DFT results

Experimentally, unstrained BiFeO3 (perovskite, R3c) has an ordered moment of 3.7 μB (for Fe, neutron diffraction). When rhombohedral BFO (under +1.8% shear between [1-100] and [11-20]) is calculated with r2SCAN, the largest on-site spin moment is 3.879 μB, the strain energy per atom is 0.640 meV atom⁻¹ and the tangential stress is 0.918 GPa.
When Mg<sub>6</sub>FeS<sub>6</sub>O<sub>2</sub> [I4/mmm] is calculated with rVV10, the largest on-site spin moment is 1.826 μB.